We ran r²SCAN+rVV10 on BaEuHgTe3 in Cmcm and found that its energy above the ground-state hull is 10 meV per atom, its cohesive energy E_c is 3.56 eV per atom, its electronic DOS g(E_F) is 0.13 per eV per atom, its bare Sommerfeld coefficient is 1.92 mJ/(mol K²), its D_calc is 6.91 g cm⁻³ and its heat of formation with spin-orbit effects included is -1.414 eV per atom. When LaPdBN in P4/nmm is calculated with r2SCAN, the energy above the ground-state hull is 50 meV per atom, the cohesive energy E_c is 5.87 eV per atom, the electronic DOS g(E_F) is 0.39 per eV per atom, the bare Sommerfeld coefficient is 3.68 mJ/(mol K²) and the D_calc is 7.74 g cm⁻³.